First-principles data

PET-OMat-S (machine-learned potential) run on trigonal MgCd5STe5 (P3m1) finished: ΔHf = -0.54 eV/atom
r2SCAN+U run on orthorhombic SrV2O10P2 (Fdd2), (010) slab, V termination above 2 O finished: out-of-plane displacement of outer vanadium atoms (positive away from the slab centre) = -0.69 Å
HSE06+SOC run on Ga0.6875In0.3125As/In0.125Ga0.875As0.75Sb0.25 heterojunction, coherently strained to (001)-oriented GaAs finished: conduction band offset Ec(second layer) − Ec(first layer) = 0.216 eV, valence band offset Ev(first layer) − Ev(second layer) = -0.341 eV, computed energy gap of the first layer = 0.878 eV, computed energy gap of the second layer = 0.754 eV
r2SCAN+U run on orthorhombic MoYRa2O6 (Immm) finished: distance to the convex hull = 0.0 meV/atom, theoretical density = 7.94 g/cm^3, formation energy with SOC = -3.021 eV/atom
DD-RSH-CAM run on kesterite-type ZnAg2GeS4, V(Ag), Wyckoff 2c, x = 0, y = 0.5, z = 0.25 (remark: further charges may be stable) finished: (+1/-1) defect level above the top of the valence band = 0.37 eV, (+1/-1) defect level below the bottom of the conduction band = 2.31 eV
r2SCAN+U run on orthorhombic Pt3MnO6 (Cmmm) finished: modulus of elasticity in shear = 77 GPa, elastic modulus (E) = 206 GPa
HSE06+SOC run on Li6AsS5I (Cc), electrons finished: S (600 K, doping 1e+18 cm⁻³) = -445 μV/K, S (600 K, doping 1e+19 cm⁻³) = -252 μV/K
r2SCAN+U run on trigonal V6PtHgBa10O24 (P-3) finished: ΔHf = -2.87 eV/atom
r2SCAN run on monoclinic InNaAg2I4 (P2/m) finished: ΔHf = -0.73 eV/atom
HSE06 run on monoclinic AuCrTe4 (P2/m) (remark: not the ground state) finished: V/N = 28.6 Å3/atom
HSE06 run on orthorhombic GaMg2SbN4 (Pmn21), Nd(Mg) (remark: 4f levels left out) finished: (+1/0) defect level above the top of the valence band = 2.61 eV, (+1/0) defect level below the bottom of the conduction band = 0.03 eV
r2SCAN+U run on GaCrCl2F (P4/mmm) finished: conduction-band density-of-states effective mass = 0.34 m_e, 300 K effective density of conduction-band states NC = 5e+18 per cm³, gap to the next-higher conduction band in the same spin channel = 0.34 eV, mh = 1.9 m_e, DOS effective mass m*_DOS (holes) = 5.2 m_e, Nv at 300 K = 3e+20 per cm³
r2SCAN+rVV10 run on SrScCuTe3 (P21/m) finished: computed direct band gap = 0.363 eV
r2SCAN run on monoclinic C10H21ClN2O (P21) finished: band gap Eg neglecting spin-orbit coupling (r2SCAN) = 3.22 eV
r2SCAN+SOC run on monoclinic Au2Pd6Ni (C2/m) finished: μ₀M_spin = 0.22 T
PET-OMat-S (machine-learned potential) run on hexagonal InNi2Sb (P-6m2) finished: bulk modulus B = 107 GPa